DFT results

At the r2SCAN with HSE06 band edges level, Li on Cd's site in Cu2CdSnSe2S2 [Fmm2] shows an acceptor ionization energy (0/-) of 0.05 eV and a (0/-) level's depth below the conduction band minimum of 0.81 eV.

At the r2SCAN with HSE06 band edges level, Mg on Y's site in Rb2TbYO4 [P-3m1] (remark: 4f levels left out) shows an acceptor ionization energy (0/-) of 1.34 eV and a (0/-) level's depth below the conduction band minimum of 3.96 eV.

At the r2SCAN+rVV10 with HSE06 band edges level, Li on Cd's site in Cu2CdSnTe2S2 [Fmm2] shows an acceptor ionization energy (0/-) of 0.03 eV and a (0/-) level's depth below the conduction band minimum of 0.53 eV.

According to DFT-HSE06, the point defect Ga_Sn in SnS2 [R-3m] (on the 6c site with fractional coordinates (0, 0, 0.44)) (remark: further charges may be stable) has a (+/-) level relative to the valence band maximum of 0.68 eV and a (+/-) level's depth below the conduction band minimum of 1.58 eV.

According to DFT-HSE06, the point defect Mg_Na in O3-NaRhO2 (remark: further charges may be stable) has a (+/0) level relative to the valence band maximum of 2.74 eV and a donor ionization energy (+/0) of 0.48 eV.

At the DFT-HSE06 level, the C_Si–Cu_i center in alpha-quartz SiO2 (remark: the host may rearrange around C_Si–Cu_i(-1); C_Si–Cu_i(-2) can rearrange into a lower defect; the host may rearrange around C_Si–Cu_i(-2); some electrons of C_Si–Cu_i(-2) may be the host's own; C_Si–Cu_i can rearrange into a lower defect) shows a (-/2-) level relative to the valence band maximum of 7.56 eV and a (-/2-) level's depth below the conduction band minimum of 0.22 eV.

At the DFT-HSE06 level, the point defect Sb_Te in marcasite-type RuTe2 (remark: further charges may be stable) shows an acceptor ionization energy (0/-) of 0.01 eV and a (0/-) level's depth below the conduction band minimum of 1.07 eV.

At the DD-RSH-CAM level, the point defect As_i in Mg3As2 [Ia-3] (remark: further charges may be stable) shows an acceptor ionization energy (0/-) of 1.10 eV and a (0/-) level's depth below the conduction band minimum of 1.22 eV.

According to DFT-HSE06, the point defect Si_Hf in m-HfO2 has a (-/2-) level relative to the valence band maximum of 4.93 eV and a (-/2-) level's depth below the conduction band minimum of 0.78 eV.

According to r2SCAN with HSE06 band edges, the point defect O_Sb in TmPtSb [F-43m] (remark: 4f levels left out) has an acceptor ionization energy (0/-) of 0.01 eV and a (0/-) level's depth below the conduction band minimum of 0.60 eV.

At the DFT-HSE06 level, the point defect Zr_Sc in ScVO4 [Cmcm] (remark: further charges may be stable) shows a (+/0) level relative to the valence band maximum of 3.70 eV and a donor ionization energy (+/0) of 0.93 eV.

According to DFT-HSE06, the point defect Ru_Nb in a-Nb2O5 (site-averaged) (remark: this method failed its lab check; a learned potential made the glass) has a (+/0) level relative to the valence band maximum of 1.84 eV, a donor ionization energy (+/0) of 2.47 eV, an acceptor ionization energy (0/-) of 2.60 eV, a (0/-) level's depth below the conduction band minimum of 1.71 eV, a (-/2-) level relative to the valence band maximum of 3.15 eV and a (-/2-) level's depth below the conduction band minimum of 1.16 eV.